crystal  space group  method  result
KHgTlTe  F-43m  r2SCAN+rVV10  3p-projected electron count per K site in the occupied bands 6.0; occupied K 3p band centre relative to the VBM -14.02 eV; 5d-projected electron count per Hg site in the occupied bands 10; occupied Hg 5d band centre relative to the VBM -6.46 eV; 6s-projected electron count per Tl site in the occupied bands 1.9; occupied Tl 6s band centre relative to the VBM -5.04 eV
CrV3O8  Cm  r2SCAN+U  total magnetic moment per atom 0.42 μ_B/atom